Computed values

DFT (PBEsol) run on cubic PdYAs (space group F-43m) finished: conventional cell volume (Z = 4) = 249.2 Å³, volume per atom = 20.77 Å³